First-principles data

crystal & symmetry & method & result \\
\hline
Au$_{2}$In$_{2}$Sn$_{3}$ & I4/mmm & PBEsol & unit cell volume 321.6 Å³; number of atoms in the cell 14; volume per atom 22.97 Å³ \\
O$_{6}$Pb$_{2}$TaZr & P4/mmm & MACE-MPA-0 (machine-learned potential) & unit cell volume 143.0 Å³; number of atoms in the cell 10 \\
SrZn15Si16As16P16 & C2 & r2SCANh & unit cell volume 2616 Å³; number of atoms in the cell 128 \\
Sc4AlN5 & Immm & LDA & unit cell volume 207.5 Å³; number of formula units Z 2 \\
GaZn$_{2}$ & I4/mmm & PBEsol & unit cell volume 91.51 Å³; number of atoms in the cell 6 \\
CaLaPt2Zn2 & P-3m1 & MACE-MPA-0 (machine-learned potential) & unit cell volume 132.1 Å³; number of formula units Z 1 \\
Fe$_{3}$Pd & P4/mbm & r2SCAN & unit cell volume 103.9 Å³; number of atoms in the cell 8; volume per atom 12.99 Å³ \\
HfSc$_{2}$Te$_{3}$ & R-3 & r2SCAN & unit cell volume (hexagonal axes, Z = 6) 890.3 Å³ \\